Simulation summary

Ge₂Sb₄Se₃Te₅ [Cm] | r2SCAN+rVV10 | unit cell volume: 815.3 Å³ | number of formula units Z: 2
Al₇N₂P₅ [I4̄m2] | GFN1-xTB (tight binding) | unit cell volume (Z = 2): 524.8 Å³ | volume per atom: 18.74 Å³
niobium(IV) carbide (NbC) [P6̄m2] | DFT-r2SCAN | unit cell volume (Z = 1): 23.20 Å³
digallium triselenide (Ga₂Se₃) [R3̄m] | DFT (LDA) | unit cell volume (hexagonal axes, 15 atoms): 307.1 Å³
Hf2CAs [P63/mmc] | DFT-PBEsol | unit cell volume: 123.6 Å³ | number of formula units Z: 2
BaPt2In [P63/mmc] | DFT-PBEsol | unit cell volume: 201.6 Å³ | number of formula units Z: 2 | volume per atom: 25.20 Å³
strontium hafnium oxide (SrHfO₃) [C2/m] | r2SCAN+D3(BJ) | unit cell volume (20 atoms): 299.2 Å³ | volume per atom: 14.96 Å³
TiFeRuSi [F4̄3m] | DFT-r2SCAN | unit cell volume: 197.3 Å³ | number of atoms in the cell: 16 | volume per atom: 12.33 Å³
Be₂Si₃C₄ [P4̄2m] | DFT-HSE06 | unit cell volume: 82.44 Å³ | number of atoms in the cell: 9
Hf₉WCr₃As [P6₃/mmc] | DFT-PBE | unit cell volume (Z = 2): 539.3 Å³ | volume per atom: 19.26 Å³
WSeF₄ [I4mm] | r2SCAN+D4 | unit cell volume: 236.5 Å³ | number of formula units Z: 2
Y₆Ga₂CN [P4/mmm] | OFR2 | unit cell volume: 216.0 Å³ | number of atoms in the cell: 10 | volume per atom: 21.60 Å³
Na2SrCo(PO4)2 [P21/c] | DFT-r2SCAN | unit cell volume (56 atoms): 649.6 Å³ | volume per atom: 11.60 Å³
RbTlSc₂Se₄ [P6̄m2] | HSEsol | unit cell volume (8 atoms): 206.9 Å³ | volume per atom: 25.86 Å³
BaSn₅ [P6/mmm] | r2SCANh | unit cell volume: 179.6 Å³ | number of formula units Z: 1
La3ScO6 [P3m1] | DFT (LDA) | unit cell volume (Z = 1): 143.5 Å³
PtAlGe [F4̄3m] | PET-OMat-S (machine-learned potential) | unit cell volume: 214.9 Å³ | number of atoms in the cell: 12
LiScCuZn [F4̄3m] | DFT-PBE | unit cell volume (16 atoms): 258.7 Å³
Cu2ZnHg3B2Se8 [C2] | MACE-MPA-0 (machine-learned potential) | unit cell volume (32 atoms): 724.6 Å³ | volume per atom: 22.64 Å³
Ba₂Ge [P6̄2m] | DFT-r2SCAN | unit cell volume: 348.0 Å³ | number of formula units Z: 3 | volume per atom: 38.67 Å³
breithauptite (NiSb) [P63/mmc] | DFT-r2SCAN | unit cell volume: 68.60 Å³ | number of formula units Z: 2
half-Heusler ThRhSb | r2SCAN+rVV10 | unit cell volume: 298.0 Å³ | number of atoms in the cell: 12
CoPd₇ [I4/mmm] | DFT-HSE06 | unit cell volume: 236.5 Å³ | number of formula units Z: 2
Sn3SeTe2 [Immm] | PET-OMAD-S (machine-learned potential) | unit cell volume (12 atoms): 353.2 Å³